- Rh4Sn3P (Pm): r2SCAN (remark: metallic, and in good metals electrons carry most of the heat) B/G ratio 2.96, longitudinal sound velocity 4.57 km/s, shear wave velocity 2.21 km/s, average acoustic velocity 2.48 km/s, Θ_D 285 K, κ_min 0.74 W/m-K
- NiPt4Al (Cmmm, No. 65): r2SCAN (remark: metallic, and in good metals electrons carry most of the heat) B/G ratio 2.68, longitudinal sound velocity 4.59 km/s, shear wave velocity 2.29 km/s, average acoustic velocity 2.57 km/s, Θ_D 317 K, κ_min 0.87 W/m-K